First-principles data

## tysonite LaF3 (P-3c1)
r²SCAN results
unit cell volume: 328.6 Å³
number of formula units Z: 6

## α-PbO (P4/nmm)
r²SCAN+rVV10 results
unit cell volume: 79.45 Å³
number of atoms in the cell: 4

## Hg2SeBrCl (C2/m)
r²SCAN+rVV10 results
unit cell volume (20 atoms): 587.8 Å³
volume per atom: 29.39 Å³

## KB12Si (P4/mmm)
GGA-PBEsol results
unit-cell volume (14 atoms): 143.5 Å³
volume per atom: 10.25 Å³